Computed values

Cu-Bi-Sn compound Cu3Bi3Sn2 in P4mm, #99 by DFT (PBE) -> unit cell volume (8 atoms) 185.1 Å³
Sc-Hf-Zr-Ir compound Sc3Hf2ZrIr6 in Cmmm, #65 by MACE-MPA-0 (machine-learned potential) (remark: doubtful: it relaxed to a cell whose proportions differ from the given one's by over 8%) -> unit cell volume (24 atoms) 417.6 Å³
AuGeP in R3m, #160 by PET-OMAD-S (machine-learned potential) -> unit cell volume (hexagonal axes) 191.2 Å³, number of atoms in the cell 9
IrPb in Cmcm by SOGGA -> unit cell volume 163.8 Å³, number of formula units Z 4, volume per atom 20.47 Å³